When the GaS/TiNBr vdW heterojunction is calculated with r2SCAN+rVV10 with HSE06 band edges, the conduction band offset E_c(GaS) − E_c(TiNBr) is 1.835 eV.